Calculated properties

RbSb2F7 (#11)
functional: r²SCAN
crystallographic density D_x: 4.07 g cm⁻³
formation energy ΔE_cp relative to the most competing phases: 20 meV atom⁻¹
cohesive energy (E_coh): 3.83 eV per atom
experiment: RbSb2F7 (monoclinic, P21/c): density 4.328 g/cm³